olivine-type LiFeAsO₄ by r2SCAN+U → formation enthalpy -1.79 eV/atom